{"formula": "Ti3Fe2Zn", "sg": "P4/mmm, no. 123", "xc": "rMS-RPBEl", "DOS within ~0.2 eV of E_F [states/eV per atom]": 0.361}